r²SCAN+U gives SrV3O7 [Pnma] (T = 600 K) a frequency below which heat is carried (50%) of 79 cm-1 and a frequency below which heat is carried (90%) of 561 cm-1.